Simulation summary

Task: estimate the hybrid DFT (HSE06) result for O9 Pb1 Sn2 Sr3 (space group No. 164).
Answer: unit cell volume (Z = 1) 208.3 Å³

Q: What does MS2 give for Cs1 Na2 Rb1 S2 (space group No. 99)?
A: The unit cell volume is 173.8 Å³ and the number of formula units Z is 1.